Simulation summary

With r²SCAN0, we obtain for LiPO₃ (C222₁) a conventional cell volume (20 atoms) of 234.8 Å³.

With r2SCAN, we obtain for Ta₂Mo₄C₃N₃ (P6̄2m) a conventional cell volume (Z = 1) of 125.5 Å³ and a volume per atom of 10.46 Å³.

Calculations on Cu₃Sn (P6₃/mmc) with r2SCAN yield a conventional cell volume (Z = 2) of 112.5 Å³.

With AM05, we obtain for wurtzite GaSb (P63mc) a conventional cell volume of 114.9 Å³ and a number of atoms in the cell of 4.

With PBEsol, we obtain for GaAl₄AsSb₄ (Imm2) a conventional cell volume of 555.1 Å³, a number of formula units Z of 2 and a volume per atom of 27.75 Å³.

Calculations on Ca₈Ni₁₅O₂₁(BO₅)(O₂)₇ (P1) with r²SCAN+U yield a conventional cell volume (64 atoms) of 816.0 Å³.

With r²SCAN+rVV10, we obtain for Mo₃ReS₈ (Pmm2) a conventional cell volume of 215.8 Å³ and a number of formula units Z of 1.

With PBE, we obtain for edgarite (FeNb3S6) (P6322) a conventional cell volume of 335.0 Å³ and a number of formula units Z of 2.

Calculations on Ga₂SbAs (Pmn2₁) with r2SCAN yield a conventional cell volume of 205.5 Å³, a number of formula units Z of 2 and a volume per atom of 25.69 Å³.

Calculations on VW2B3 (Cmcm) with r²SCAN+D4 yield a conventional cell volume of 235.7 Å³, a number of atoms in the cell of 24 and a volume per atom of 9.820 Å³.

Calculations on FeSi2 (P42/mnm) with SCAN yield a conventional cell volume of 86.18 Å³ and a number of formula units Z of 2.

Calculations on Tl₃TaS₄ (I4̄3m) with rev-vdW-DF2 yield a conventional cell volume (16 atoms) of 455.5 Å³.

With PBEsol, we obtain for ScSnN₂ (P4/mmm) a conventional cell volume of 49.74 Å³ and a number of formula units Z of 1.

With PET-MAD-S 1.6 (machine-learned potential), we obtain for TiGe (P6₃/mmc) a conventional cell volume (4 atoms) of 87.03 Å³ and a volume per atom of 21.76 Å³.

With HSE06, we obtain for LaFe₂Ge (P6₃/mmc) (remark: doubtful: the cell isn't fully relaxed) a conventional cell volume (Z = 2) of 167.7 Å³.

Calculations on BaSrCa₂O₄ (Cmmm) with PBEsol yield a conventional cell volume of 262.2 Å³ and a number of atoms in the cell of 16.

With HSE06, we obtain for V₃Pd₂ (I4/mmm) a conventional cell volume (Z = 2) of 137.6 Å³.

Calculations on Hf3ZrCN3 (Pmm2) with PET-OMAD-S (machine-learned potential) yield a conventional cell volume (Z = 1) of 93.48 Å³.

With r2SCAN, we obtain for breithauptite (NiSb) a conventional cell volume (4 atoms) of 68.56 Å³.

Calculations on SbAlO₂S (P4mm) with BLYP yield a conventional cell volume (Z = 1) of 78.43 Å³ and a volume per atom of 15.69 Å³.

Calculations on GaAlInP3 (P3m1) with r2SCAN yield a conventional cell volume of 132.7 Å³, a number of atoms in the cell of 6 and a volume per atom of 22.12 Å³.

With r2SCAN, we obtain for florenskyite (TiFeP) a conventional cell volume (12 atoms) of 146.3 Å³.

With r2SCAN, we obtain for Ca₄PtGa (C2/c) a conventional cell volume (Z = 4) of 712.1 Å³.

Calculations on La₂Sc₂Ge₂N (I4/mmm) with PBEsol yield a conventional cell volume (14 atoms) of 299.8 Å³ and a volume per atom of 21.41 Å³.

With PBE, we obtain for TaZrC (P3m1) a conventional cell volume (Z = 5) of 231.0 Å³.

With rVV10, we obtain for IrI₃ (R3̄) a conventional cell volume (hexagonal axes, Z = 6) of 798.6 Å³ and a volume per atom of 33.27 Å³.

Calculations on Cu3ZnAl2 (P4/mmm) with r2SCAN yield a conventional cell volume of 76.26 Å³ and a number of formula units Z of 1.

Calculations on TaSnS4 (P2/m) with PBE+D3(BJ) yield a conventional cell volume of 128.2 Å³ and a number of atoms in the cell of 6.

With r2SCAN, we obtain for Ta₂PtBe₂ (P4/mbm) a conventional cell volume of 131.7 Å³ and a number of formula units Z of 2.

Calculations on MgAl₂HfO₆ (P4/mmm) with LAK yield a conventional cell volume of 95.40 Å³, a number of formula units Z of 1 and a volume per atom of 9.540 Å³.

Calculations on ZnAs (Pbca) with vdW-DF3-opt2 yield a conventional cell volume of 313.9 Å³ and a number of formula units Z of 8.

Calculations on RbBaAlF₆ (P3m1) with HSE06 yield a conventional cell volume (Z = 1) of 130.1 Å³.